Computed values

Crystal; Symmetry; Theory; Result
CeHTe; P6_3/mmc, #194; DFT-r2SCAN; "cohesive energy 4.23 eV per atom; D_calc 6.69 g/cc; ΔH_f (incl. SOC) -1.368 eV per atom"
Na2UTiSe4; P2/m; DFT-r2SCAN; "cohesive energy 4.29 eV per atom; D_calc 5.56 g/cc; ΔH_f (incl. SOC) -1.489 eV per atom"
LaCo4B4; P4_2/n, #86; DFT-r2SCAN; cohesive energy 5.65 eV per atom
Ba5Sr7Ca; C2/m, #12; DFT-r2SCAN; "cohesive energy 1.90 eV per atom; D_calc 2.87 g/cc"
BaSr4Ca2; C2/m, #12; DFT-r2SCAN; cohesive energy 1.88 eV per atom
BaSr2Zn; I4/mmm, #139; DFT-r2SCAN; "cohesive energy 1.87 eV per atom; D_calc 3.54 g/cc"
KNaNpO3; P21/m; DFT-r2SCAN; "cohesive energy 5.06 eV per atom; D_calc 5.84 g/cc; ΔH_f (incl. SOC) -2.569 eV per atom"
La4PdZn; P4/mcc, #124; DFT-r2SCAN; "cohesive energy 3.90 eV per atom; D_calc 6.65 g/cc"
MgB2C2; Pnnm, #58; AFQMC; cohesive energy 5.916 eV per atom
K2Rh2NpS6; C2/m; DFT-r2SCAN; "cohesive energy 4.39 eV per atom; D_calc 4.68 g/cc; ΔH_f (incl. SOC) -1.240 eV per atom"
AuNpI5; C2/c, #15; r2SCAN+rVV10; "cohesive energy 3.03 eV per atom; D_calc 6.11 g/cc; ΔH_f (incl. SOC) -0.729 eV per atom"